First-principles data

Mn₂Ni₉Sn [P4/mmm]
functional: r2SCAN meta-GGA
manganese 3d occupation number per atom: 5.7
band center ε_3d − EF of occupied Mn states: -2.59 eV
nickel 3d occupation number per atom: 8.8
band center ε_3d − EF of occupied Ni states: -2.07 eV
tin 5s occupation number per atom: 1.5
band center ε_5s − EF of occupied Sn states: -8.71 eV

Y3Mg2C [Cmmm]
functional: r2SCAN meta-GGA
V/N: 24.9 Å3/atom

CaNiP₂O₇ [P1̄]
functional: r²SCAN+U
vibrational contribution to the free energy at 50 K: 91 meV atom⁻¹
vibrational contribution to the free energy at 100 K: 90 meV atom⁻¹
vibrational contribution to the free energy at 200 K: 83 meV atom⁻¹
vibrational contribution to the free energy at 298 K: 69 meV atom⁻¹
vibrational contribution to the free energy at 600 K: -3 meV atom⁻¹
vibrational contribution to the free energy at 1000 K: -151 meV atom⁻¹

InAlWO₆ [P3̄1c], -1.2% biaxial strain in the (11-20) plane
functional: r2SCAN meta-GGA
ε⊥ (normal to the (112̄0) plane): 0.907 %

Tl₃Cr₂O₈ [R3̄m]
functional: r²SCAN+rVV10
electron density-of-states effective mass: 6.6 m0
effective density of states in the conduction band at 300 K: 4.2e+20 cm^-3
CB1–CB2 separation within the CBM spin channel: 1.42 eV
hole effective mass: 6.2 m0
hole DOS effective mass: 7.5 m0
NV (300 K): 5.1e+20 cm^-3

NbPd₂ [Immm], neutral Pd vacancy, Pd-rich
functional: r2SCAN meta-GGA
formation energy of the unrelaxed defect: 2.40 eV
ΔM_tot: 0.0 μ_B

Ca₂AgF₆ [P1̄]
functional: r²SCAN and HSE06
frequency of the most intense IR-active phonon: 331 cm⁻¹
band strength A of the most intense IR absorption: 547 km/mol
total infrared intensity: 2364 km/mol
max. polar LO freq.: 495 cm⁻¹

TlCoInCl6 [C2]
functional: r²SCAN+U+rVV10
average volume of thallium atoms by Bader partitioning: 32.9 Å^3
average volume of cobalt atoms by Bader partitioning: 10.6 Å^3
average volume of indium atoms by Bader partitioning: 13.6 Å^3
average volume of chlorine atoms by Bader partitioning: 30.8 Å^3

NiSb2O6 [P42/mnm]
functional: r²SCAN+U
bulk modulus K: 202 GPa

ZnSiO₃ (zinc metasilicate) [Ibam]
functional: r2SCAN meta-GGA
electron polaron coupling constant α: 1.82
polaron binding energy for electrons: 138 meV
polaron mass for electrons: 0.63 m0
effective longitudinal optical phonon frequency: 74 meV

Sr₂CoInO₅ [Cmc2₁]
functional: r²SCAN+U
√⟨u_a²⟩ of In at 298 K: 0.066 angstrom
root mean square displacement (RMSD) of In along the crystallographic b axis at 298 K: 0.075 angstrom
r.m.s. amplitude of thermal vibration of In along the c-axis at T = 298 K: 0.082 angstrom
√⟨u_a²⟩ of O at 298 K: 0.084 angstrom
root mean square displacement (RMSD) of O along the crystallographic b axis at 298 K: 0.084 angstrom
r.m.s. amplitude of thermal vibration of O along the c-axis at T = 298 K: 0.097 angstrom

In₃NAsSb [Cm]
functional: HSEsol
calculated band gap Eg: 0.00 eV